Calculated properties

monoclinic MnCu4Zn in C2/m by r2SCAN → net magnetic moment μ 0.00 μ_B/atom
tetragonal ZnIn2Te4 in I-42m by r2SCAN → refractive index n_⊥ for polarisation normal to c 2.956, n_c 2.966
double perovskite Ba2ZnMoO6 by r2SCAN → energy above the convex hull 0.0 meV atom⁻¹, E_coh 5.41 eV/atom, mass density 6.62 g/cm^3
Pb2As3O6Cl in Pnma by r2SCAN+rVV10 → occupation n_6s per Pb atom 1.9, Pb 6s-band center vs. VBM (occupied states) -5.51 eV, occupation n_6p per Pb atom 1.0, Pb 6p-band center vs. VBM (occupied states) -3.08 eV, occupation n_4s per As atom 1.4, As 4s-band center vs. VBM (occupied states) -7.16 eV
tetragonal AgHgInF6 in P42nm by r2SCAN → energy above the convex hull 36 meV atom⁻¹, E_coh 3.24 eV/atom, mass density 6.18 g/cm^3, formation enthalpy with spin-orbit coupling -2.008 eV/atom
(001) orthorhombic BaZnGa2Si surface in Imm2, Ba termination above Si by r2SCAN → electron work function 1.83 eV
tetragonal NiPdGe in P4/nmm by r2SCAN → occupation n_3d per Ni atom 8.9, band center ε_3d − E_F of occupied Ni states -2.41 eV, occupation n_4d per Pd atom 9.3, band center ε_4d − E_F of occupied Pd states -3.81 eV, occupation n_4s per Ge atom 1.5, band center ε_4s − E_F of occupied Ge states -9.99 eV
monoclinic Sr3Rh2Zn4 in C2/m by r2SCAN → Sr-4d N(E_F) per eV per Sr atom 0.42, Rh-4d N(E_F) per eV per Rh atom 0.41, Zn-3d N(E_F) per eV per Zn atom 0.009
monoclinic FeCoPt3 in P21/m by r2SCAN → product of resistivity and electron mean free path along the least favourable axis 16.3 ×10⁻¹⁶ Ω m², transport spin polarization 75 %
AgInTeSe in Cc, (110) surface, ending in Te over In, from the bulk band edges by HSE06 → E_vac − E_VBM 5.65 eV
trigonal Al2CF2 in P-3m1 by PBE0 → calculated direct band gap 2.924 eV
tetragonal LaNi2Sn2 in I4/mmm by r2SCAN → reflection dip wavelength λ_dip 430 nm, R at the reflectance dip 34 %
orthorhombic Al2TaNbO8 in Pnc2, at 12 GPa by TPSS → direction-averaged hole mass m_h (harmonic mean) 1.408 m0
BAs, Cu migration by the interstitial mechanism, zinc-blende, charge +1 by RPA+ on HSE06's orbitals (remark: this method missed its lab check) → 3D migration barrier 1.12 eV
monoclinic RbAm2SbS8 in Cm by r2SCAN+rVV10 → NN S–S separation 2.03 angstrom, shortest Sb–S bond length 2.43 angstrom, shortest Am–S bond length 2.72 angstrom, shortest Rb–S bond length 3.25 angstrom
rhombohedral GaSF in R3m, two-dimensional (2D) nanosheet, 2L by HSE06+D3(BJ) → calculated VBM–CBM gap 1.23 eV
CsBaBiI6 in P312 by r2SCAN+rVV10 → calculated direct gap E_g,dir with spin-orbit coupling included 2.14 eV
orthorhombic La4O4Se3 in Amm2, free carriers (electrons) by r2SCAN + spin-orbit coupling → thermopower S with 1e+18 carriers/cm³ at 600 K -597 uV/K, thermopower S with 1e+19 carriers/cm³ at 600 K -400 uV/K, thermopower S with 1e+20 carriers/cm³ at 600 K -218 uV/K, thermopower S with 1e+21 carriers/cm³ at 600 K -74 uV/K
Sc8Ge3Te4S in R-3m by r2SCAN → absorptive part of the interband relative permittivity at 3 eV 10, absorptive part of the interband relative permittivity at 5 eV 7.6
tetragonal FeCo2Be3Si2 in P4/mmm by r2SCAN → atomic volume 9.4 Å3/atom
cubic WSi in P213 by LAK → formation energy per atom -0.06 eV/atom
GaRhF6 in R-3 by r2SCAN → strongest IR peak position 548 cm-1, highest infrared intensity among the vibrational modes 1057 km/mol, total infrared intensity 2390 km/mol, highest polar longitudinal optical phonon frequency 650 cm-1
hexagonal BaZn(CO3)F2 in P63/m, lithium-on-zinc substitution (Li(Zn)), under the most favorable growth conditions for the defect by r2SCAN with HSE06 band edges (remark: further charges may be stable) → defect formation energy at the valence band maximum (q = 0) 1.25 eV, defect formation energy at the valence band maximum (q = -1) 2.99 eV
rhombohedral Au2AgSn4 in R-3m, at 4.5 GPa by rMS-RPBEl → D(E) averaged from about 0.2 eV below to about 0.2 eV above E_F 0.376 states/eV per atom
LaCu6 in Pnma by r2SCAN → product of resistivity and electron mean free path along the least favourable axis 21.2 ×10⁻¹⁶ Ω m²
cubic Cs2HfAt6 in Fm-3m by r2SCAN+rVV10 → formation energy per atom -1.20 eV/atom
Sr3MnTiO7 in I4mm by r2SCAN+U → elastic modulus c11 294 GPa, elastic modulus c12 82.4 GPa, elastic modulus c13 87.5 GPa, elastic modulus c33 272 GPa, elastic modulus c44 84.5 GPa, elastic modulus c66 106 GPa
orthorhombic Ca2BiO4 in Pbam by r2SCAN → average volume of calcium atoms by Bader partitioning 12.1 Å³, average volume of bismuth atoms by Bader partitioning 15.4 Å³, average volume of oxygen atoms by Bader partitioning 15.1 Å³
tetragonal CdSiN2 in I-42d, ε_biax = +2.4% in the (001) plane, all other strains zero by SOGGA → lowest q = 0 optical phonon frequency ν_opt (minus sign if imaginary) 115.7 cm-1, relative permittivity ε_r (electronic contribution, averaged over directions) 6.056, directionally averaged long-wavelength refractive index 2.461, birefringence n_∥ − n_⊥ relative to the optic axis -0.071
HfPdAu in I4mm by r2SCAN → formation energy per atom -0.81 eV/atom
triclinic NiRh6Ir2 in P-1 by HSE06 → calculated VBM–CBM gap 0.00 eV
CsRb2Bi2Br9 in P-3m1 by r2SCAN+rVV10 shifted to the HSE06 gap → RI (long-wavelength limit) 2.06, electronic dielectric constant 4.25, refractive index at a wavelength of 589 nm 2.19, zero-frequency electronic birefringence Δn(0) 0.013, birefringence at 589 nm 0.021, reciprocal dispersive power 9.8